Simulation summary

- orthorhombic Cu₆BaGe₂S₈ in No. 57, N-on-S substitution (N_S), site 4d at 0.42 0.77 0.25: r2SCAN with HSE06 band edges (remark: further charges may be stable) acceptor level (0/1-) above E_v 0.29 eV, acceptor level (0/1-) below E_c 1.80 eV
- cubic AlCaNaH₆ in No. 216: r2SCAN main component V_zz of the EFG tensor at Na 0.00 ×10²¹ V/m², main component V_zz of the EFG tensor at Ca 0.00 ×10²¹ V/m², main component V_zz of the EFG tensor at Al 0.00 ×10²¹ V/m², main component V_zz of the EFG tensor at H 0.47 ×10²¹ V/m², asymmetry parameter η of the H EFG tensor 0.32, unsigned quadrupole coupling constant (QCC) of H 0.032 MHz
- rhombohedral MgMnC₂O₆ in No. 148, (011̄2) surface plane, top layer half a plane of C₂O₂, then 2 O, from the bulk band edges: HSE06 surface IP 7.94 eV
- monoclinic SbSeCl in No. 12: rVV10 lowest Γ-point phonon frequency excluding acoustic modes (imaginary reported as negative) 47.08 1/cm